DFT results

Calculations on InMg3Na8Pb4 [P-6m2] with PBE yield a conventional cell volume of 481.1 Å³ and a number of atoms in the cell of 16.

With r2SCAN, we obtain for AgCaP [F-43m] a unit-cell volume (Z = 4) of 262.5 Å³ and a volume per atom of 21.87 Å³.

Calculations on LaFeSi [P4/nmm] with r2SCAN yield a conventional cell volume (Z = 2) of 124.0 Å³.

With r2SCAN+rVV10, we obtain for I4NaSb [P2/c] a volume of the unit cell (12 atoms) of 468.7 Å³.

With r2SCAN+rVV10, we obtain for ordered Rb0.5Na2.5As [P3m1] a unit-cell volume of 224.3 Å³ and a number of atoms in the cell of 8.

Calculations on BaBiIn [P3m1] with r2SCAN yield a volume of the conventional unit cell (3 atoms) of 114.1 Å³.

Calculations on Bi16O48Sr7Y [P-31m] with HSE06 yield a volume of the conventional unit cell of 1131 Å³ and a number of formula units Z of 1.

Calculations on Al5Mo [P6322] with MACE-MPA-0 (machine-learned potential) yield a conventional cell volume (12 atoms) of 182.1 Å³.

With PBEsol, we obtain for Al3GeRu4 [Im-3m] a cell volume (16 atoms) of 210.6 Å³.

With SevenNet-l3i5+D3(BJ) (machine-learned potential), we obtain for BaF6Os [R-3] a unit-cell volume (hexagonal axes) of 347.5 Å³, a number of atoms in the cell of 24 and a volume per atom of 14.48 Å³.

Calculations on Li2SiN2 [I4/mmm] with r2SCAN yield a volume of the unit cell (Z = 2) of 139.7 Å³.

With PBE, we obtain for Co2PtRh [Cmmm] a conventional cell volume (Z = 2) of 105.0 Å³.

Calculations on AlAsIn2P2 [Imm2] with PBE yield a unit cell volume of 304.2 Å³ and a number of formula units Z of 2.

Calculations on BaMg2SnBi [P4/nmm] with r2SCAN+rVV10 yield a cell volume (10 atoms) of 301.9 Å³.

Calculations on BaNi2O6Sm [P4/mmm] with r2SCAN yield a unit cell volume (10 atoms) of 111.8 Å³ and a volume per atom of 11.18 Å³.

Calculations on Ge2NbSi2Ta [C2/m] with SOGGA yield a unit cell volume of 180.2 Å³, a number of atoms in the cell of 12 and a volume per atom of 15.02 Å³.

With PET-OMat-S (machine-learned potential), we obtain for K2MoO6Ru [P4/mmm] a unit cell volume of 122.4 Å³ and a number of formula units Z of 1.

With r2SCAN, we obtain for GaO4Sc2 [P21/c] a unit cell volume (28 atoms) of 346.6 Å³ and a volume per atom of 12.38 Å³.

Calculations on ordered Mg0.25Zn0.75O [Pmn21] with r2SCAN yield a volume of the unit cell of 189.0 Å³, a number of atoms in the cell of 16 and a volume per atom of 11.81 Å³.

With OFR2, we obtain for HfMg2Sc2 [I4/mmm] a unit cell volume of 226.1 Å³, a number of formula units Z of 2 and a volume per atom of 22.61 Å³.

Calculations on ordered CdSe0.2Te0.8 [Imm2] with Stillinger-Weber (force field) yield a volume of the unit cell of 652.8 Å³ and a number of atoms in the cell of 20.

Calculations on LaLuSc2Se6 [P3m1] with PBEsol yield a volume of the unit cell of 246.4 Å³ and a number of atoms in the cell of 10.

With r2SCAN+U, we obtain for AgCuF4 [C2/c] a unit cell volume (24 atoms) of 291.6 Å³.

Calculations on AgIn5La [P4/mmm] with r2SCAN yield a volume of the unit cell (Z = 1) of 181.0 Å³.